First-principles data

With r2SCAN+U, we obtain for monoclinic CuMg₂₀MnO₂₄ in P2/m, No. 10 a total spin moment of 0.00 μB/formula unit.
Calculations on tetragonal NbSiSb in I4/mmm, No. 139 with r2SCAN meta-GGA yield a net magnetic moment of 0.00 μB/formula unit.
Calculations on orthorhombic Cd(NH₃)₂I₂ in Imma, No. 74 with r2SCAN+rVV10 yield a magnetic moment of 0.00 μB per formula unit.
With OFR2, we obtain for orthorhombic CoPt₂Ni₅ in Cmmm, No. 65 (remark: another spin order may be lower) a magnetic moment of 5.88 μB per formula unit.
Calculations on cubic ZrNbFe₂ in Fm-3m, No. 225 with r2SCAN meta-GGA yield a net moment of 0.00 μB/formula unit.
Calculations on KMoBr4 in Cmcm with r2SCAN+rVV10 yield a net moment of 0.00 μB/formula unit.
With r2SCAN meta-GGA, we obtain for orthorhombic GdY₃Cu₂O₈ in Amm2, No. 38 (remark: another spin order may be lower) a magnetic moment of 7.0 μB/formula unit.
Calculations on monoclinic AgMnSi₃O₈ in Pc, No. 7 with PBE+U (remark: another spin order may be lower) yield a magnetic moment of 4.00 μB/formula unit.
Calculations on cubic UPd₄Sn in F-43m, No. 216 with r2SCAN meta-GGA (remark: another spin order may be lower) yield a net magnetic moment of 2.57 μB per formula unit.
Calculations on rhombohedral Sr₄MgGa₂ in R-3m, No. 166 with r2SCAN meta-GGA yield a net magnetisation of 0.26 μB per formula unit.
Calculations on ZrV2S3Se3 in P3m1 with r2SCAN+D3(BJ)+SOC (remark: another spin order may be lower) yield a net magnetic moment per f.u. of 2.14 μ_B.
Calculations on cubic NiAu₇ in Fm-3m, No. 225 with revTPSS yield a total spin moment of 0.00 μB/formula unit.